DFT results

Q: What does r2SCAN meta-GGA give for ZrGaSi2 (Pmmn)?
A: The unit cell volume is 1373 Å³, the number of formula units Z is 20 and the volume per atom is 17.16 Å³.